Computed values

At the r²SCAN+rVV10 shifted to the HSE06 gap level, TlPb2YBr8 (P2/m) shows a photon energy at which the direct absorption coefficient reaches 1 μm⁻¹ of 3.94 eV, a calculated absorption onset energy minus bandgap of 0.51 eV, a photon energy at which the direct absorption coefficient reaches 10 μm⁻¹ of 4.29 eV, an α_dir(589 nm) of 0.00 per μm and a limiting efficiency of a 0.5-micrometre-thick solar cell based on the direct absorption spectrum of 0.1 %.
At the r²SCAN+rVV10 shifted to the HSE06 gap level, Rb2CaPbCl6 (P2_1/c, No. 14) shows a photon energy at which the direct absorption coefficient reaches 1 μm⁻¹ of 5.49 eV, a calculated absorption onset energy minus bandgap of 0.08 eV, a photon energy at which the direct absorption coefficient reaches 10 μm⁻¹ of 5.59 eV, an α_dir(589 nm) of 0.00 per μm and a limiting efficiency of a 0.5-micrometre-thick solar cell based on the direct absorption spectrum of 0.0 %.
At the r²SCAN+rVV10 shifted to the HSE06 gap level, Na2CaP2S6·8H2O (C2/c, No. 15) shows a photon energy at which the direct absorption coefficient reaches 1 μm⁻¹ of 4.66 eV, a calculated absorption onset energy minus bandgap of 0.18 eV, a photon energy at which the direct absorption coefficient reaches 10 μm⁻¹ of 4.96 eV, an α_dir(589 nm) of 0.00 per μm and a limiting efficiency of a 0.5-micrometre-thick solar cell based on the direct absorption spectrum of 0.0 %.
At the r²SCAN+rVV10 shifted to the HSE06 gap level, BaSrBe2Cl8 (R-3, No. 148) shows a photon energy at which the direct absorption coefficient reaches 1 μm⁻¹ of 7.14 eV, a calculated absorption onset energy minus bandgap of 0.19 eV, a photon energy at which the direct absorption coefficient reaches 10 μm⁻¹ of 7.46 eV, an α_dir(589 nm) of 0.00 per μm and a limiting efficiency of a 0.5-micrometre-thick solar cell based on the direct absorption spectrum of 0.0 %.
At the r²SCAN shifted to the HSE06 gap level, CuNpO4 (P21/c) shows a photon energy at which the direct absorption coefficient reaches 1 μm⁻¹ of 3.10 eV, a calculated absorption onset energy minus bandgap of 0.20 eV, a photon energy at which the direct absorption coefficient reaches 10 μm⁻¹ of 3.34 eV, an α_dir(589 nm) of 0.00 per μm and a limiting efficiency of a 0.5-micrometre-thick solar cell based on the direct absorption spectrum of 3.4 %.
According to r²SCAN+rVV10 shifted to the HSE06 gap, zinc dichloride (P4_2/nmc, No. 137) has a photon energy at which the direct absorption coefficient reaches 1 μm⁻¹ of 5.43 eV, a calculated absorption onset energy minus bandgap of 0.03 eV, a photon energy at which the direct absorption coefficient reaches 10 μm⁻¹ of 6.33 eV, an α_dir(589 nm) of 0.00 per μm and a limiting efficiency of a 0.5-micrometre-thick solar cell based on the direct absorption spectrum of 0.0 %.
At the r²SCAN shifted to the HSE06 gap level, silver lanthanum molybdate (I-4, No. 82) shows a photon energy at which the direct absorption coefficient reaches 1 μm⁻¹ of 4.07 eV, a calculated absorption onset energy minus bandgap of 0.06 eV, a photon energy at which the direct absorption coefficient reaches 10 μm⁻¹ of 4.39 eV, an α_dir(589 nm) of 0.00 per μm and a limiting efficiency of a 0.5-micrometre-thick solar cell based on the direct absorption spectrum of 0.0 %.
According to r²SCAN+rVV10 shifted to the HSE06 gap, tetragonal antiperovskite lithium hydroxychloride has a photon energy at which the direct absorption coefficient reaches 1 μm⁻¹ of 7.13 eV, a calculated absorption onset energy minus bandgap of 0.07 eV, a photon energy at which the direct absorption coefficient reaches 10 μm⁻¹ of 7.79 eV, an α_dir(589 nm) of 0.00 per μm and a limiting efficiency of a 0.5-micrometre-thick solar cell based on the direct absorption spectrum of 0.0 %.
At the r²SCAN+rVV10 shifted to the HSE06 gap level, ferroelastic lead orthophosphate shows a photon energy at which the direct absorption coefficient reaches 1 μm⁻¹ of 5.04 eV, a calculated absorption onset energy minus bandgap of 0.22 eV, a photon energy at which the direct absorption coefficient reaches 10 μm⁻¹ of 5.67 eV, an α_dir(589 nm) of 0.00 per μm and a limiting efficiency of a 0.5-micrometre-thick solar cell based on the direct absorption spectrum of 0.0 %.
According to r²SCAN+rVV10 shifted to the HSE06 gap, C18H12BrNO3 (P1, No. 1) has a photon energy at which the direct absorption coefficient reaches 1 μm⁻¹ of 3.28 eV, a calculated absorption onset energy minus bandgap of 0.04 eV, a photon energy at which the direct absorption coefficient reaches 10 μm⁻¹ of 3.99 eV, an α_dir(589 nm) of 0.00 per μm and a limiting efficiency of a 0.5-micrometre-thick solar cell based on the direct absorption spectrum of 1.3 %.
According to r²SCAN shifted to the HSE06 gap, Sr10Cu5WMo4O30 (C2/m) has a photon energy at which the direct absorption coefficient reaches 1 μm⁻¹ of 3.30 eV, a calculated absorption onset energy minus bandgap of 0.04 eV, a photon energy at which the direct absorption coefficient reaches 10 μm⁻¹ of 3.86 eV, an α_dir(589 nm) of 0.00 per μm and a limiting efficiency of a 0.5-micrometre-thick solar cell based on the direct absorption spectrum of 2.2 %.
At the r²SCAN shifted to the HSE06 gap level, Sr2NdCu2GaO7 (Ima2, No. 46) (remark: 4f levels left out) shows a photon energy at which the direct absorption coefficient reaches 1 μm⁻¹ of 3.27 eV, a calculated absorption onset energy minus bandgap of 0.57 eV, a photon energy at which the direct absorption coefficient reaches 10 μm⁻¹ of 3.46 eV, an α_dir(589 nm) of 0.00 per μm and a limiting efficiency of a 0.5-micrometre-thick solar cell based on the direct absorption spectrum of 1.9 %.
According to r²SCAN+U shifted to the HSE06 gap, LiGa4VO8 (C2/m, No. 12) has a photon energy at which the direct absorption coefficient reaches 1 μm⁻¹ of 3.40 eV, a calculated absorption onset energy minus bandgap of 0.54 eV, a photon energy at which the direct absorption coefficient reaches 10 μm⁻¹ of 5.15 eV, an α_dir(589 nm) of 0.00 per μm and a limiting efficiency of a 0.5-micrometre-thick solar cell based on the direct absorption spectrum of 1.0 %.
According to r²SCAN+rVV10 shifted to the HSE06 gap, FrH2Cl (Pmmn) has a photon energy at which the direct absorption coefficient reaches 1 μm⁻¹ of 6.46 eV, a calculated absorption onset energy minus bandgap of 0.24 eV, a photon energy at which the direct absorption coefficient reaches 10 μm⁻¹ of 6.77 eV, an α_dir(589 nm) of 0.00 per μm and a limiting efficiency of a 0.5-micrometre-thick solar cell based on the direct absorption spectrum of 0.0 %.
According to r²SCAN+U shifted to the HSE06 gap, YbCrO3 (Pnma) has a photon energy at which the direct absorption coefficient reaches 1 μm⁻¹ of 3.58 eV, a calculated absorption onset energy minus bandgap of 0.02 eV, a photon energy at which the direct absorption coefficient reaches 10 μm⁻¹ of 3.62 eV, an α_dir(589 nm) of 0.00 per μm and a limiting efficiency of a 0.5-micrometre-thick solar cell based on the direct absorption spectrum of 0.9 %.
According to r²SCAN+rVV10 shifted to the HSE06 gap, CuAlBr2Cl2 (C2, No. 5) has a photon energy at which the direct absorption coefficient reaches 1 μm⁻¹ of 4.57 eV, a calculated absorption onset energy minus bandgap of 0.19 eV, a photon energy at which the direct absorption coefficient reaches 10 μm⁻¹ of 5.79 eV, an α_dir(589 nm) of 0.00 per μm and a limiting efficiency of a 0.5-micrometre-thick solar cell based on the direct absorption spectrum of 0.0 %.
At the r²SCAN shifted to the HSE06 gap level, LaTc3O12 (R3c, No. 161) shows a photon energy at which the direct absorption coefficient reaches 1 μm⁻¹ of 4.89 eV, a calculated absorption onset energy minus bandgap of 0.00 eV, a photon energy at which the direct absorption coefficient reaches 10 μm⁻¹ of 4.94 eV, an α_dir(589 nm) of 0.00 per μm and a limiting efficiency of a 0.5-micrometre-thick solar cell based on the direct absorption spectrum of 0.0 %.
According to r²SCAN shifted to the HSE06 gap, SrTi2O5 (C2) has a photon energy at which the direct absorption coefficient reaches 1 μm⁻¹ of 4.38 eV, a calculated absorption onset energy minus bandgap of 0.83 eV, a photon energy at which the direct absorption coefficient reaches 10 μm⁻¹ of 4.85 eV, an α_dir(589 nm) of 0.00 per μm and a limiting efficiency of a 0.5-micrometre-thick solar cell based on the direct absorption spectrum of 0.0 %.
At the r²SCAN shifted to the HSE06 gap level, Na3ReO5 (P3_121, No. 152) shows a photon energy at which the direct absorption coefficient reaches 1 μm⁻¹ of 4.05 eV, a calculated absorption onset energy minus bandgap of 0.04 eV, a photon energy at which the direct absorption coefficient reaches 10 μm⁻¹ of 4.65 eV, an α_dir(589 nm) of 0.00 per μm and a limiting efficiency of a 0.5-micrometre-thick solar cell based on the direct absorption spectrum of 0.0 %.
At the r²SCAN shifted to the HSE06 gap level, KB3N2H12 (Cmcm) shows a photon energy at which the direct absorption coefficient reaches 1 μm⁻¹ of 7.32 eV, a calculated absorption onset energy minus bandgap of 0.60 eV, a photon energy at which the direct absorption coefficient reaches 10 μm⁻¹ of 7.66 eV, an α_dir(589 nm) of 0.00 per μm and a limiting efficiency of a 0.5-micrometre-thick solar cell based on the direct absorption spectrum of 0.0 %.
According to r²SCAN+U shifted to the HSE06 gap, Na5V3F14 (Cccm) has a photon energy at which the direct absorption coefficient reaches 1 μm⁻¹ of 3.86 eV, a calculated absorption onset energy minus bandgap of 0.26 eV, a photon energy at which the direct absorption coefficient reaches 10 μm⁻¹ of 3.90 eV, an α_dir(589 nm) of 0.00 per μm and a limiting efficiency of a 0.5-micrometre-thick solar cell based on the direct absorption spectrum of 0.1 %.
According to r²SCAN+U shifted to the HSE06 gap, Li5CrBr8 (Cmmm) has a photon energy at which the direct absorption coefficient reaches 1 μm⁻¹ of 3.35 eV, a calculated absorption onset energy minus bandgap of 0.16 eV, a photon energy at which the direct absorption coefficient reaches 10 μm⁻¹ of 3.45 eV, an α_dir(589 nm) of 0.00 per μm and a limiting efficiency of a 0.5-micrometre-thick solar cell based on the direct absorption spectrum of 1.9 %.
According to r²SCAN shifted to the HSE06 gap, BaTb2ZnO5 (Pnma) (remark: 4f levels left out) has a photon energy at which the direct absorption coefficient reaches 1 μm⁻¹ of 5.29 eV, a calculated absorption onset energy minus bandgap of 0.66 eV, a photon energy at which the direct absorption coefficient reaches 10 μm⁻¹ of 5.94 eV, an α_dir(589 nm) of 0.00 per μm and a limiting efficiency of a 0.5-micrometre-thick solar cell based on the direct absorption spectrum of 0.0 %.
At the r²SCAN+rVV10 shifted to the HSE06 gap level, C6H14Cl2N2O2Pt (Pc, No. 7) shows a photon energy at which the direct absorption coefficient reaches 1 μm⁻¹ of 4.51 eV, a calculated absorption onset energy minus bandgap of 0.08 eV, a photon energy at which the direct absorption coefficient reaches 10 μm⁻¹ of 4.83 eV, an α_dir(589 nm) of 0.00 per μm and a limiting efficiency of a 0.5-micrometre-thick solar cell based on the direct absorption spectrum of 0.0 %.